r²SCAN+rVV10 gives Na1 Rb3 Se6 U2 (space group C2/m, #12) a spin polarization P of the electric current of 100 %.
r²SCAN+U+rVV10 gives Cl4 Cu2 K1 (space group No. 70) a spin polarization P of the electric current of -100 %.